DFT results

With r2SCAN+U, we obtain for NiPt2O6 [P-31m] an average QTAIM charge of Ni of 1.43 e, an average QTAIM charge of Pt of 1.80 e and an average QTAIM charge of O of -0.84 e.

With r²SCAN, we obtain for Y4ScIn2 [R-3m] an average QTAIM charge of Y of 1.10 e, an average QTAIM charge of Sc of 0.92 e and an average QTAIM charge of In of -2.67 e.

Calculations on LiFePt6 [Fm-3m] with r²SCAN yield an average QTAIM charge of Li of 0.87 e, an average QTAIM charge of Fe of 1.03 e and an average QTAIM charge of Pt of -0.32 e.

With r2SCAN+U, we obtain for Mg30CrVO32 [P4/mmm] an average QTAIM charge of Mg of 1.74 e, an average QTAIM charge of Cr of 1.42 e, an average QTAIM charge of V of 1.44 e and an average QTAIM charge of O of -1.72 e.

With r²SCAN, we obtain for Mg3P2 [P4_2/nmc] an average QTAIM charge of Mg of 1.62 e and an average QTAIM charge of P of -2.43 e.

With r2SCAN+rVV10, we obtain for MnPS3 [C2/m] an average QTAIM charge of Mn of 1.26 e, an average QTAIM charge of P of 1.29 e and an average QTAIM charge of S of -0.85 e.

With r2SCAN+U+rVV10, we obtain for Ti3SeCl7 [P3] an average QTAIM charge of Ti of 1.84 e, an average QTAIM charge of Se of -0.91 e and an average QTAIM charge of Cl of -0.66 e.

With r²SCAN, we obtain for Zr2Ni6Zn [P-3m1] an average QTAIM charge of Zr of 1.64 e, an average QTAIM charge of Ni of -0.53 e and an average QTAIM charge of Zn of -0.10 e.

Calculations on NpB12 [Fm-3m] with r²SCAN yield an average QTAIM charge of Np of 1.76 e and an average QTAIM charge of B of -0.15 e.

With r²SCAN, we obtain for Ba4AcIr3O12 [C2/m] an average QTAIM charge of Ba of 1.62 e, an average QTAIM charge of Ac of 2.24 e, an average QTAIM charge of Ir of 1.75 e and an average QTAIM charge of O of -1.16 e.

Calculations on TiTaRhPt [I-4m2] with r²SCAN yield an average QTAIM charge of Ti of 1.40 e, an average QTAIM charge of Ta of 1.24 e, an average QTAIM charge of Rh of -1.09 e and an average QTAIM charge of Pt of -1.55 e.

Calculations on Tl3Pb2NpS6 [C2/m] with r2SCAN+rVV10 yield an average QTAIM charge of Tl of 0.61 e, an average QTAIM charge of Pb of 1.07 e, an average QTAIM charge of Np of 2.00 e and an average QTAIM charge of S of -1.00 e.

With r²SCAN, we obtain for Ni7As2Te [I4/mmm] an average QTAIM charge of Ni of 0.09 e, an average QTAIM charge of As of -0.28 e and an average QTAIM charge of Te of -0.04 e.

Calculations on V5WMn4 [P4/mmm] with r²SCAN yield an average QTAIM charge of V of 0.62 e, an average QTAIM charge of W of -0.87 e and an average QTAIM charge of Mn of -0.56 e.

Calculations on Y5ScAg6 [Cmmm] with r²SCAN yield an average QTAIM charge of Y of 1.59 e, an average QTAIM charge of Sc of 1.51 e and an average QTAIM charge of Ag of -1.58 e.

With r2SCAN+U, we obtain for MnO(SO4) [P-1] an average QTAIM charge of Mn of 2.05 e, an average QTAIM charge of S of 4.10 e and an average QTAIM charge of O of -1.23 e.

Calculations on Pd3Ag2Ga [Cmmm] with r²SCAN yield an average QTAIM charge of Pd of -0.28 e, an average QTAIM charge of Ag of 0.08 e and an average QTAIM charge of Ga of 0.67 e.

Calculations on ScTe5 [Cmcm] with r2SCAN+rVV10 yield an average QTAIM charge of Sc of 1.61 e and an average QTAIM charge of Te of -0.32 e.

With r2SCAN+rVV10, we obtain for Rb2LiLuBr6 [Fm-3m] an average QTAIM charge of Rb of 0.88 e, an average QTAIM charge of Li of 0.91 e, an average QTAIM charge of Lu of 2.03 e and an average QTAIM charge of Br of -0.78 e.

With r2SCAN+U, we obtain for Ga2AlCrO6 [R3] an average QTAIM charge of Ga of 1.99 e, an average QTAIM charge of Al of 2.59 e, an average QTAIM charge of Cr of 1.88 e and an average QTAIM charge of O of -1.41 e.

Calculations on LiBrO4·3H2O [P6_3mc] with r2SCAN+rVV10 yield an average QTAIM charge of Li of 0.91 e, an average QTAIM charge of H of 0.62 e, an average QTAIM charge of Br of 2.80 e and an average QTAIM charge of O of -1.06 e.

Calculations on SrSnVF6 [P-31c] with r2SCAN+U yield an average QTAIM charge of Sr of 1.72 e, an average QTAIM charge of Sn of 1.67 e, an average QTAIM charge of V of 1.61 e and an average QTAIM charge of F of -0.83 e.

Calculations on Ca2AgWO6 [P2_1/c] with r²SCAN yield an average QTAIM charge of Ag of 1.01 e, an average QTAIM charge of Ca of 1.62 e, an average QTAIM charge of W of 3.10 e and an average QTAIM charge of O of -1.22 e.

Calculations on Ta3Mo2 [I4/mmm] with r²SCAN yield an average QTAIM charge of Ta of 0.39 e and an average QTAIM charge of Mo of -0.59 e.